WC run on ScZr2 (space group I4/mmm) (remark: doubtful) finished: average electron speed at the Fermi level = 2.364 10⁵ m/s
sX-LDA run on Ir3In (space group Pm-3m) (remark: doubtful) finished: average electron speed at the Fermi level = 5.483 10⁵ m/s
DFT-PBEsol run on SnSe (space group Pm-3m) (remark: doubtful) finished: average electron speed at the Fermi level = 7.711 10⁵ m/s
DFT-PBEsol run on NiSn2 (space group R-3m), on the lattice of AuSn2 (remark: doubtful) finished: average electron speed at the Fermi level = 7.495 10⁵ m/s
DFT (LDA) run on B2 MnPd (space group Pm-3m) (remark: not the ground state; doubtful) finished: average electron speed at the Fermi level = 4.649 10⁵ m/s
HISS run on TiZn (space group P4/nmm), on the lattice of TiAg (remark: doubtful) finished: average electron speed at the Fermi level = 3.547 10⁵ m/s
WC run on CuZn2Ga (space group P4/mmm) (remark: doubtful) finished: average electron speed at the Fermi level = 9.421 10⁵ m/s
HLE17 run on CaZrCo2 (space group P4/mmm), with the lattice vectors of CaZrIr2 (remark: doubtful) finished: average electron speed at the Fermi level = 3.985 10⁵ m/s